DFT results

NbVAu2 [#123] | r²SCAN+SOC | volume of the conventional unit cell (Z = 1): 64.82 Å³
Y2MoO5(O2) [#9] | r²SCAN+rVV10 | cell volume V (80 atoms): 996.8 Å³
Mg2HfTi2CN4 [#166] | r2SCAN | unit cell volume (hexagonal axes, Z = 3): 312.9 Å³ | volume per atom: 10.43 Å³
Bi2CoFeO6 [#146] | HSE06 | unit cell volume (hexagonal axes, Z = 3): 351.0 Å³
ScLuAl2O6 [#14] | r2SCAN | unit cell volume: 222.2 Å³ | number of formula units Z: 2 | volume per atom: 11.11 Å³
CsCl-type LuAu | PET-MAD-S 1.6 (machine-learned potential) | unit cell volume: 42.63 Å³ | number of formula units Z: 1
Ti5VCN5 [#156] | SevenNet-0 (machine-learned potential) | conventional cell volume: 115.8 Å³ | number of formula units Z: 1
cubic CsPbCl3 [#221] | PBEsol | cell volume V: 177.0 Å³ | number of formula units Z: 1
Ca2Al2SiGeO8F2 [C2] | HSE06 | unit cell volume: 356.6 Å³ | number of formula units Z: 2
MgScNi4 [#216] | PBEsol | volume of the conventional unit cell (Z = 4): 308.9 Å³
ScPd2 [Fddd] | PBEsol | unit cell volume (Z = 8): 387.9 Å³
BaPbSO6 [#216] | MACE-MPA-0 (machine-learned potential) | unit cell volume: 603.5 Å³ | number of formula units Z: 4
CaAgN [#139] | r²SCANh | conventional cell volume: 441.1 Å³ | number of formula units Z: 8 | volume per atom: 18.38 Å³
Mg2Sc2Te5 [#12] | r²SCAN+rVV10 | cell volume V (18 atoms): 510.3 Å³
Zr2Mg3Ge [#25] | MACE-MPA-0 (machine-learned potential) | unit cell volume: 124.4 Å³ | number of formula units Z: 1 | volume per atom: 20.73 Å³
double perovskite MgLa2GeO6 | PET-OMAD-S (machine-learned potential) | unit cell volume (hexagonal axes, 30 atoms): 357.8 Å³
TiTa2C [#65] | MACE-MPA-0 (machine-learned potential) | unit cell volume: 120.5 Å³ | number of atoms in the cell: 8
Fe6ZnGe [#123] | BEEF-vdW | cell volume V (8 atoms): 98.15 Å³
MgMoZn8 [#164] | r2SCAN | cell volume: 292.0 Å³ | number of atoms in the cell: 20
MgZn3S2Se2 [#25] | PBEsol | conventional cell volume: 172.7 Å³ | number of formula units Z: 1
In4GaSbAs4 [#82] | HSE06 | volume of the conventional unit cell: 568.4 Å³ | number of formula units Z: 2
Sc2TiB6 [#191] | PBEsol | conventional cell volume: 83.73 Å³ | number of formula units Z: 1
UO3 [Pm-3m] | GAM | unit cell volume: 71.98 Å³ | number of formula units Z: 1
Ge4Si3C [#156] | PET-MAD-S 1.6 (machine-learned potential) | cell volume V (8 atoms): 150.4 Å³
InGeSb [#186] | PBEsol | volume of the conventional unit cell (Z = 2): 153.4 Å³
YLuO3 [C2/m] | PBEsol | volume of the unit cell (Z = 4): 257.6 Å³ | volume per atom: 12.88 Å³
Ru2Rh [#164] | SevenNet-l3i5 (machine-learned potential) | unit cell volume: 84.54 Å³ | number of formula units Z: 2
TiSnPtSe6 [Cm] | PET-OMat-S+D3(BJ) (machine-learned potential) | cell volume (Z = 2): 397.2 Å³
Li7Au2 [#162] | HSE06 | unit-cell volume: 152.7 Å³ | number of formula units Z: 1
Mo2CuGa5 [#115] | r2SCAN | unit cell volume: 115.8 Å³ | number of atoms in the cell: 8
CaFeCoP2 [#119] | MACE-MPA-0 (machine-learned potential) | unit cell volume (Z = 2): 141.8 Å³
HfZnNiAl [#216] | r2SCAN | unit cell volume (Z = 4): 235.4 Å³